DFT results

Within PBEsol+D3(BJ), ordered Si1.5Ge1.5N4 (space group Pm) is found to have a computed smallest direct gap of 3.183 eV.

Within AM05, NaNCO (space group R3m) (+1% biaxial strain in the (11-20) plane) is found to have a computed smallest direct gap of 4.678 eV.